Calculations on B₂S₃ (P2₁/c, #14) with G0W0 with the Bethe-Salpeter equation (from r2SCAN) yield a G0W0-BSE energy of the first direct exciton of 3.22 eV and a calculated exciton binding energy Eb accounted for in the optical band gap of 0.80 eV.